Calculated properties

When Cr3Rh2Sn2 in P63/mmc is calculated with DFT-PBE, the cell volume (Z = 2) is 242.8 Å³. When CaIr2SiPb in I4mm is calculated with HSE12s, the cell volume (Z = 2) is 195.7 Å³. We ran DFT-r2SCAN on Ti2Fe2CoRhAl2 in P-4m2 and found that its cell volume (Z = 1) is 99.92 Å³ and its volume per atom is 12.49 Å³. When CsRb2TcO4 in I-4, tetragonal is calculated with r2SCAN-L, the cell volume (Z = 2) is 352.7 Å³. When ScRu2Sb in Fm-3m is calculated with r2SCAN+rVV10, the cell volume (Z = 4) is 253.6 Å³. When Gd2Ga3Al7 in P6_322, hexagonal is calculated with PBE+U, the cell volume is 456.2 Å³ and the number of atoms in the cell is 24. When TaNbWMo3 in Pm is calculated with PET-OMat-S (machine-learned potential), the cell volume is 99.40 Å³ and the number of formula units Z is 1. When GeSi7 in P-43m, cubic is calculated with SCAN, the cell volume is 162.3 Å³ and the number of atoms in the cell is 8. We ran DFT-r2SCAN on PbHg4S3Te2 in I4/mmm, tetragonal and found that its cell volume (20 atoms) is 506.1 Å³ and its volume per atom is 25.31 Å³. We ran PBEsol+D3(BJ) on strontium trisulfide in Aea2, orthorhombic and found that its cell volume (Z = 4) is 366.5 Å³. We ran PBE+D3(BJ) on CoZnAsCl in Cm, monoclinic (remark: not the ground state) and found that its cell volume (Z = 2) is 169.4 Å³. When KMnFeP2 in Cmme, orthorhombic is calculated with r2SCAN+rVV10, the cell volume (20 atoms) is 403.4 Å³ and the volume per atom is 20.17 Å³.